Calculated properties

CsRb2As in Fm-3m | PBEsol+D3(BJ) | E_form: -0.36 eV/atom
Au3Sn3Sb in P21/m | r2SCAN | E_form: -0.02 eV/atom
Y3Ga5 in Pnma | r²SCAN+rVV10 | E_form: -0.76 eV/atom
CuNb2Te4 in P3m1 | r²SCAN+rVV10 | E_form: -0.42 eV/atom